DFT results

crystal, symmetry, case, method, result
cesium tetrachloromanganate(II), P21/m, -, HSE, calculated E_gap 5.3 eV
AlSrSiN3, P21, (100) face, r²SCAN, surface energy σ 1.4 J/m²
Zr2Ge, I4/mcm, -, PET-MAD-S 1.6 (machine-learned potential), minimum optical phonon frequency ω_min at the Γ point (imaginary modes negative) 110.1 cm⁻¹
Sn2SiSe4, Cm, -, r²SCAN, volume per atom 31 Å^3/atom